DFT results

Calculations on BaIrO6Ra2 [P-1, triclinic] with r²SCAN yield an energy to give off O2 of 4.22 eV per molecule and a mass that the first step gives off as O2 of 5.5 %.